DFT results

Task: estimate the r2SCAN result for triclinic SnAu4Ag5 in P-1, #2.
Answer: net moment 0.00 μB per formula unit

Q: What does vdW-DF2 give for Pb3SnRu2O9 in P4/mmm (remark: another spin order may be lower)?
A: The net moment is 3.59 μB/formula unit.

Q: What does r2SCAN+rVV10 give for monoclinic VAcRbS4 in P2_1/m, #11?
A: The magnetic moment per formula unit is 0.00 μB.

Task: estimate the r2SCAN+rVV10 result for rhombohedral Ni3Nb2P4 in R-3m, #166.
Answer: net magnetic moment per formula unit 0.00 μB

Task: estimate the r2SCAN result for tetragonal Mo5As4 in I4/m, #87.
Answer: magnetic moment 0.00 μB per formula unit

Q: What does r2SCAN+rVV10 give for monoclinic TiTl4O4 in C2, #5?
A: The magnetic moment is 0.00 μB/formula unit.

Q: What does PBEsol+SOC give for tetragonal Ni4Co3V in I4/mmm, #139?
A: The net moment per formula unit is 4.85 μB.

Q: What does PBE give for SrPd2Be2 in Fddd?
A: The magnetic moment is 0.00 μB per formula unit.